PBEsol+DMFT predicts that a slab model of the (111) surface of VRu3 (thickness of about 9 Å, with substitution of the outermost Ru by Ni) has an electronic heat capacity coefficient γ of 15.436 mJ/(mol K²).
PBEsol+DMFT gives Ca2Ni4AgSb3 (space group P-4m2) an electronic heat capacity coefficient γ of 18.68 mJ/(mol K²).
PBEsol+DMFT gives orthorhombic Mo (space group Fddd, #70) an electronic heat capacity coefficient γ of 1.799 mJ/(mol K²). In the lab, Mo (β) shows a Sommerfeld coefficient of 1.83 mJ/(mol K²).
PBEsol+DMFT gives the (100) tetragonal NiHfAs2 surface (space group P4/nmm, #129) (thickness t = 5.7 Å) an electronic heat capacity coefficient γ of 5.108 mJ/(mol K²).
PBEsol+DMFT gives tetragonal PtNiGe (space group P4/nmm, #129) an electronic heat capacity coefficient γ of 0.939 mJ/(mol K²).
PBEsol+DMFT predicts that monoclinic Zr2IrNiGe4 (space group Pm, #6) (uniaxial strain ε = -1.5% along [001]) has an electronic heat capacity coefficient γ of 6.384 mJ/(mol K²).
PBEsol+DMFT gives tetragonal YRh2B2C (space group I4/mmm, #139) (external pressure of 20 GPa) an electronic heat capacity coefficient γ of 4.284 mJ/(mol K²).
PBEsol+DMFT predicts that orthorhombic TiTaIr2Co4 (space group Pmm2, #25) has an electronic heat capacity coefficient γ of 25.480 mJ/(mol K²).